Computed values

When Ca$_{3}$MnN$_{3}$ [P6$_{3}$/m] is calculated with r2SCAN meta-GGA, the magnetic moment is 0.00 μB/formula unit.

We ran r²SCAN+U on Zn$_{2}$Mn$_{3}$O$_{5}$ [Cm] and found that its net magnetic moment is 0.00 μB/formula unit.

When PdGe$_{2}$Se$_{2}$S$_{2}$ [P2/m] is calculated with r²SCAN+rVV10, the magnetic moment per formula unit is 0.00 μB.

When dibarium ferrite (Ba$_{2}$Fe$_{2}$O$_{5}$) [C2/c] is calculated with r²SCAN+rVV10, the net magnetic moment per formula unit is 0.00 μB.

When Gd$_{2}$UO$_{6}$ [Immm] is calculated with r2SCAN meta-GGA, the total magnetic moment is 0.00 μB/formula unit.

We ran r²SCAN+rVV10 on NaGa2AlAs2Te2 [P-4m2] and found that its total magnetic moment is 0.00 μB per formula unit.

When Ag$_{2}$HgSiSe$_{3}$S [Cm] is calculated with HSE06 hybrid DFT, the total magnetic moment is 0.00 μB/formula unit.

When perovskite NaWO$_{3}$ is calculated with r2SCAN meta-GGA, the net moment is 0.00 μB/formula unit.

When Ti$_{3}$VS$_{6}$ [P$\bar{3}$1c] is calculated with r2SCAN meta-GGA, the total spin moment per formula unit is 0.00 μB.

We ran GGA-PBE on Cr2HfZrN4 [Cmmm] (remark: another spin order may be lower) and found that its magnetic moment is 5.81 μB per formula unit.

We ran AM05 on FeCoNi2 [P4/mmm] and found that its magnetic moment per formula unit is 5.57 μB.

When PdNiAg$_{2}$ [Pmmm] is calculated with RPBE, the total magnetic moment is 0.48 μB per formula unit.

We ran GGA-PBEsol on Sr$_{3}$Cr$_{2}$O$_{8}$ [C2] and found that its net moment is 2.00 μB per formula unit.

We ran PBE+D2 on Sr$_{2}$MnFeO$_{6}$ [P4/mmm] (remark: other calculations of this phase find no net moment) and found that its net moment per formula unit is 6.80 μB.

When PaGeO4 [I41/amd] is calculated with r2SCAN meta-GGA, the total spin moment per formula unit is 0.00 μB.

We ran r2SCAN meta-GGA on Li$_{2}$WN$_{2}$ [P6$_{3}$/mmc] and found that its net moment is 0.00 μB/formula unit.

We ran r2SCAN meta-GGA on FeNi$_{2}$Ga [P4/mmm] and found that its total magnetic moment is 3.90 μB/formula unit.

When BiPtTe$_{5}$Br$_{3}$ [Cc] is calculated with r²SCAN+D4, the total spin moment is 0.00 μB/formula unit.

We ran r2SCAN meta-GGA on MgCo$_{2}$Ga$_{3}$ [Cmcm] and found that its magnetic moment is 0.00 μB/formula unit.

We ran r2SCAN meta-GGA on AlNb$_{2}$N$_{3}$ [P6$_{3}$/mmc] and found that its net magnetic moment per formula unit is 0.00 μB.

When distrontium copper trioxide (Sr$_{2}$CuO$_{3}$) [Immm] is calculated with r²SCAN+rVV10, the magnetic moment is 0.00 μB per formula unit.

When HfCrIr6 [P4/mmm] is calculated with r2SCAN meta-GGA (remark: another spin order may be lower), the magnetic moment is 0.90 μB/formula unit.

When Fe3Al3O8 [R-3m] is calculated with GGA-PBE, the total spin moment is 0.00 μB/formula unit.

We ran r²SCAN+U on Ba$_{4}$FeRuO$_{8}$ [Cmmm] and found that its magnetic moment is 0.00 μB/formula unit.

We ran r2SCAN meta-GGA on WMo$_{2}$N$_{6}$ [P$\bar{1}$] and found that its magnetic moment is 0.00 μB per formula unit.

When Sr$_{2}$RhSbO$_{6}$ [R$\bar{3}$] is calculated with r2SCAN meta-GGA, the total spin moment is 0.00 μB per formula unit.

We ran HSE06 hybrid DFT on Mn$_{4}$FeRu$_{3}$Ni$_{4}$Sn$_{4}$ [P$\bar{4}$3m] (remark: another spin order may be lower) and found that its total spin moment is 20.77 μB per formula unit.

We ran r2SCAN meta-GGA on Au$_{2}$RuO$_{5}$ [Imma] and found that its magnetic moment per formula unit is 0.00 μB.

We ran r2SCAN meta-GGA on Ca$_{2}$Ni$_{3}$Ge$_{2}$ [R$\bar{3}$m] and found that its net magnetic moment is 0.00 μB/formula unit.

We ran GGA-PBEsol on Ti$_{3}$NbCo$_{8}$Al$_{4}$ [Pm$\bar{3}$m] and found that its total magnetic moment per formula unit is 4.94 μB.

When KAcONH [R3m] is calculated with r2SCAN meta-GGA, the net moment is 0.00 μB per formula unit.

We ran r²SCAN+rVV10 on KF·4H2O [P21/c] and found that its net moment per formula unit is 0.00 μB.